Calculated properties

At the r2SCAN+SOC level, rhombohedral AsGaSZn [R3m, rhombohedral] shows a undoped Seebeck coefficient (900 K) of -389 μV/K.